Computed values

Q: What does PBEsol give for Fe4SbAs (P4mm)?
A: The volume of the unit cell is 81.57 Å³ and the number of formula units Z is 1.

Task: estimate the r2SCAN result for Ti2VGeSi5 (C2).
Answer: unit cell volume 247.7 Å³ and number of formula units Z 2

Q: What does r2SCAN give for monoclinic Sc5Ga3N8 (P2/m)?
A: The conventional cell volume is 171.8 Å³, the number of atoms in the cell is 16 and the volume per atom is 10.74 Å³.

Task: estimate the PBEsol result for trigonal B3AlN2P2 (P3m1).
Answer: unit cell volume 80.76 Å³, number of atoms in the cell 8 and volume per atom 10.09 Å³

Q: What does HSE06 give for alpha-Co2P2O7 (P21/c)?
A: The cell volume V (Z = 4) is 488.8 Å³.

Task: estimate the r2SCAN result for trigonal Ta2Pt2C (P-3m1).
Answer: unit cell volume 72.75 Å³, number of formula units Z 1 and volume per atom 14.55 Å³

Task: estimate the r2SCAN result for tetragonal NiIrGa2 (P4/mmm).
Answer: unit cell volume (4 atoms) 52.44 Å³ and volume per atom 13.11 Å³

Q: What does PBE+D3(BJ) give for K4PbCS (R3m)?
A: The cell volume V (hexagonal axes) is 733.5 Å³ and the number of atoms in the cell is 21.